Crystal, Space group, Functional, Minimum optical phonon frequency ω_min at the Γ point (imaginary modes negative) [1/cm]
ZnAg3, Pm-3m, HSEsol, 105.9
RaGa2H6, R3m, PET-MAD-S 1.6+D3(BJ) (machine-learned potential), 65.82